Computed values

Q: What does r2SCAN give for K3Ca2RhO6 in C2/m?
A: The electron mass parallel to the a-axis is 3.0 mₑ and the b-axis electron effective mass is 14 mₑ.

Task: estimate the r²SCAN+rVV10 with HSE06 band edges result for a vacancy on the S sublattice in W2MoSe2S4 in P-6m2 (Wyckoff position 2h (1/3, 2/3, 0.41)) (remark: further charges may be stable).
Answer: zero-phonon line for hole capture in charge state -1 1.20 eV, relaxation energy for hole capture in charge state -1 0.06 eV, luminescence band maximum for radiative capture of a hole by the defect with charge -1 1.14 eV and emission FWHM at room temperature for hole capture in charge state -1 0.13 eV

Task: estimate the r2SCAN result for Cu2Au2Ag in C2/c (under biaxial strain of +0.75% in the (001) plane).
Answer: electronic density of states near the Fermi level (within about 0.2 eV) 0.265 states/eV per atom, E(ε) − E(0) 0.958 meV/atom and mean in-plane stress σ_∥ (positive = tensile) 1.262 GPa

Task: estimate the r²SCAN+rVV10 with HSE06 band edges result for P213 RuSi(110) on Fm-3m SrCl2(110).
Answer: valence band offset (RuSi relative to SrCl2) 4.26 eV and conduction band offset (RuSi relative to SrCl2) -1.69 eV

Q: What does rev-vdW-DF2 give for CaAt2 in P-3m1 (+1% biaxial strain in the (0001) plane)?
A: The mean atomic volume is 43.6 A^3/atom.

Q: What does r2SCAN give for Cd3Sn3Se2Te4 in C2/m (on the lattice of Pb3Sn3Se2Te4)?
A: The lowest zone-center optical phonon frequency (negative if imaginary) is -89.56 cm⁻¹.

Q: What does r2SCAN give for PuS in R-3m (remark: metallic, and in good metals electrons carry most of the heat)?
A: The B/G ratio is 1.38, the longitudinal elastic wave velocity (v_l) is 3.83 km/s, the transverse elastic wave velocity v_t is 2.32 km/s, the average sound velocity is 2.57 km/s, the Debye characteristic temperature is 272 K and the κ_ph,min is 0.60 W/mK.

Q: What does r²SCAN+U give for Ra2FePuO6 in Fm-3m?
A: The formation energy is -2.82 eV per atom.

Q: What does HSE06 give for Ag2CdSiTeSe3 in Cm?
A: The high-frequency dielectric constant is 7.03, the refraction index is 2.65, the optical anisotropy Δn is 0.076, the reflectance R (hν < E_g) is 0.205 and the α_el is 33.8 Å³ per formula unit.

Q: What does HSE06 + SOC give for electrons in corundum-type In2O3 in R-3c?
A: The thermoelectric power at room temperature and a carrier density of 1e+18 cm⁻³ is -293 μV/K, the thermoelectric power at room temperature and a carrier density of 1e+19 cm⁻³ is -120 μV/K and the thermoelectric power at room temperature and a carrier density of 1e+20 cm⁻³ is -31 μV/K.

Q: What does r2SCAN give for Ti4FeIr in P4/mmm?
A: The optical reflectivity R at 450 nm is 57 %, the optical reflectivity R at 550 nm is 60 %, the optical reflectivity R at 633 nm is 60 % and the optical reflectivity R at 650 nm is 59 %.

Task: estimate the r²SCAN+U result for BaTiF5 in C2/c.
Answer: mean atomic volume 18.6 A^3/atom

Q: What does HSE06 give for K3V3O8 in P-3m1?
A: The calculated minimum direct band gap is 2.78 eV.

Q: What does r2SCAN give for the (001) surface of CaCuO2 in P4/mmm (ending in half a plane of Ca over CuO2, from the bulk band edges) (remark: The ionisation energy lies outside the usual range, so it may be wrong)?
A: The surface electron affinity χ is 1.07 eV.

Q: What does r2SCAN give for La2CuZnO6 in R-3?
A: The C11 is 220 GPa, the C12 is 137 GPa, the C33 is 262 GPa and the C44 is 64.5 GPa.

Task: estimate the r2SCAN result for MoCrAs3 in C2/m.
Answer: V_zz at the Mo nucleus 5.04 ×10²¹ V/m², Mo quadrupolar asymmetry parameter η_Q 0.49, abs(C_Q) for Mo 2.68 MHz, position of the highest-frequency peak in the molybdenum NQR spectrum 0.771 MHz, V_zz at the Cr nucleus -3.52 ×10²¹ V/m² and Cr quadrupolar asymmetry parameter η_Q 0.36

Task: estimate the r²SCAN with HSE06 band edges result for N replacing Se in stannite Cu2CdSnSe4 in I-42m (under the most favorable growth conditions for the defect).
Answer: formation energy ΔE_f with the Fermi level at the center of the bandgap 3.03 eV

Task: estimate the r²SCAN with HSE06 band edges result for a Ba self-interstitial in orthorhombic Ba2In2O5 (remark: further charges may be stable).
Answer: double donor level (+/2+) above E_v 2.11 eV, double donor level (+/2+) below E_c 0.08 eV, donor level (0/+) above E_v 2.17 eV and donor level (0/+) below E_c 0.02 eV

Task: estimate the HSE06 result for LiTl2RuCl6 in P-3m1.
Answer: maximum absolute local magnetic moment on Ru (atomic-sphere integration) 0.75 μ_B

Task: estimate the r²SCAN+rVV10 result for SrTe2 in Pnma.
Answer: calculated minimum direct band gap 0.85 eV and calculated band gap with SOC 0.60 eV

Q: What does r2SCAN give for YCoRu in Imma?
A: The Drude plasma frequency is 3.73 eV, the RMS Fermi velocity is 4.00 ×10⁵ m/s, the electrical resistivity times electron MFP is 15.2 ×10⁻¹⁶ Ω m², the ħω_p,min is 3.08 eV, the ω_p,max is 4.18 eV and the product of bulk resistivity and mean free path (ρ_0λ) along the optimal axis is 12.4 ×10⁻¹⁶ Ω m².

Task: estimate the r²SCAN + SOC result for holes in Ba2AlTaO6 in Fm-3m.
Answer: thermoelectric power at room temperature and a carrier density of 1e+18 cm⁻³ 742 μV/K, thermoelectric power at room temperature and a carrier density of 1e+19 cm⁻³ 544 μV/K, thermoelectric power at room temperature and a carrier density of 1e+20 cm⁻³ 348 μV/K and thermoelectric power at room temperature and a carrier density of 1e+21 cm⁻³ 163 μV/K

Task: estimate the r2SCAN result for TlZr2TaO8 in Cmmm.
Answer: m_h* along b 1.9 mₑ, m_h* along a 2.2 mₑ and hole effective mass along [001] 2.8 mₑ

Q: What does r2SCAN give for orthorhombic CdP2?
A: The maximum e_33 over all directions is 0.05 C m⁻², the maximum longitudinal piezoelectric strain coefficient is 0.6 pC/N, the largest shear piezoelectric strain coefficient is 1.3 pC/N, the hydrostatic charge coefficient d_h (absolute value) is 0.6 pC/N, the maximum longitudinal piezoelectric voltage coefficient is 6.2 mV m/N and the largest squared thickness coupling factor is 0.0 %.